When Na$_4$O$_4$V [P$\bar{1}$, triclinic] is calculated with r2SCAN+U, the mean Bader charge on sodium atoms is 0.86 e, the mean Bader charge on vanadium atoms is 2.03 e and the mean Bader charge on oxygen atoms is -1.37 e.
When KNbO3/LaScO3 on KNbO3(001) is calculated with a dielectric-dependent hybrid with spin–orbit coupling, the valence band offset of KNbO$_3$ with respect to LaScO$_3$ is 0.103 eV, the calculated E$_g$(KNbO$_3$) is 2.889 eV and the calculated E$_g$(LaScO$_3$) is 6.197 eV.
When Au$_4$Ca$_2$Pd$_5$ [Fmmm, orthorhombic] is calculated with DFT (r2SCAN), the partial DOS of Ca 3d states at E$_F$ per eV and Ca atom is 0.15, the partial DOS of Pd 4d states at E$_F$ per eV and Pd atom is 0.47 and the partial DOS of Au 5d states at E$_F$ per eV and Au atom is 0.11.
We ran r2SCAN+U on Sr18Co12O35 [P1] and found that its ⟨V$_{Bader}$⟩(Sr) is 16.4 Å^3, its ⟨V$_{Bader}$⟩(Co) is 9.6 Å^3 and its ⟨V$_{Bader}$⟩(O) is 14.1 Å^3.
When PdCrS2 [P63/mmc] is calculated with DFT (r2SCAN), the chromium electric field gradient (V$_{zz}$) is -0.68 ×10²¹ V/m², the EFG asymmetry parameter η at the Cr site is 0.26, the magnitude of C$_Q$(Cr) is 2.47 MHz, the position of the highest-frequency peak in the chromium NQR spectrum is 1.25 MHz, the sulfur electric field gradient (V$_{zz}$) is -1.49 ×10²¹ V/m² and the EFG asymmetry parameter η at the S site is 0.02.
We ran r2SCAN+U on Cr$_2$Ga$_3$O$_{12}$Y$_3$ [Ia$\bar{3}$d, cubic] (T = 600 K) and found that its cubic force at classical thermal amplitudes (% of harmonic) is 20, its percent 4-phonon contribution to τ⁻¹ of heat-carrying phonons is 6 and its percent of lattice heat conduction due to interband phonon tunneling is 22.
When CuGe$_2$O$_8$Y$_2$ [Cm, monoclinic] is calculated with r2SCAN shifted to the HSE06 gap, the index of refraction at 589 nm along a principal axis tilted 46° from a is 1.83, the n at 589 nm along the indicatrix axis 15° from the crystallographic c axis is 1.90 and the n$_b$(589 nm) is 1.91.
When C$_2$Cs$_2$FeO$_6$ [C2/m, monoclinic] is calculated with r2SCAN+U, the closest C–O contact distance is 1.29 angstrom, the closest Fe–O contact distance is 2.09 angstrom and the closest Cs–O contact distance is 2.96 angstrom.